orthorhombic CaH$_{4}$C$_{4}$O$_{6}$ (calcium tartrate) (space group C222$_{1}$, #20)
functional: r2SCAN
largest Pockels coefficient: 1.02 pm/V
largest n3r: 4.27 pm/V
largest n3r over the permittivity along the field: 0.81 pm/V

monoclinic Ag$_{3}$GeF$_{7}$ (space group Cm, #8)
functional: r2SCAN
largest Pockels coefficient: 8.38 pm/V
largest n3r: 45.8 pm/V
largest n3r over the permittivity along the field: 5.79 pm/V

Na4MgGe2Se6 (space group C2)
functional: r2SCAN
largest Pockels coefficient: 1.53 pm/V
largest n3r: 19.4 pm/V
largest n3r over the permittivity along the field: 1.73 pm/V

rhombohedral K$_{3}$MnCrO$_{8}$ (space group R3m, #160)
functional: r2SCAN
largest Pockels coefficient: 26.9 pm/V
largest n3r: 168 pm/V
largest n3r over the permittivity along the field: 29.4 pm/V